First-principles data

AcCm$_{3}$N$_{4}$ (space group Amm2) by DFT (r2SCAN) → energy above the ground-state hull 52 meV per atom, cohesive energy per atom 5.70 eV atom⁻¹, D(E$_{F}$) 0.02 per eV per atom, bare Sommerfeld coefficient 0.06 ×10⁻⁴ k_B/K per atom, crystallographic density D$_{x}$ 12.23 g/cm³, total magnetic moment 21 μB per formula unit
MnSbO$_{4}$ (space group Cmmm) by r²SCAN+U → heat capacity at 50 K and constant volume 10.8 J/(mol K), heat capacity at 100 K and constant volume 37.8 J/(mol K), heat capacity at 200 K and constant volume 82.2 J/(mol K), heat capacity at 298 K and constant volume 108.6 J/(mol K), heat capacity at 600 K and constant volume 136.8 J/(mol K), heat capacity at 1000 K and constant volume 144.6 J/(mol K)
Mg6Ir5In (space group Cmmm) by DFT (r2SCAN) → energy above the ground-state hull 62 meV per atom, cohesive energy per atom 4.36 eV atom⁻¹, D(E$_{F}$) 0.29 per eV per atom, bare Sommerfeld coefficient 8.3 mJ/(mol K²), crystallographic density D$_{x}$ 10.92 g/cm³, energy of formation including the spin-orbit interaction -0.311 eV atom⁻¹
Au$_{5}$Mg$_{2}$Ge (space group Cmmm) by DFT (r2SCAN) → energy above the ground-state hull 93 meV per atom, cohesive energy per atom 3.34 eV atom⁻¹, D(E$_{F}$) 0.26 per eV per atom, bare Sommerfeld coefficient 4.88 mJ/(mol K²), crystallographic density D$_{x}$ 13.16 g/cm³, energy of formation including the spin-orbit interaction -0.296 eV atom⁻¹